Simulation summary

## face-centered cubic Pt (100)/NaCl-type NaI (100) junction
r2SCAN+rVV10 results
remark: this method failed a lab check: work of separation
ideal work of separation: 0.898 J m⁻²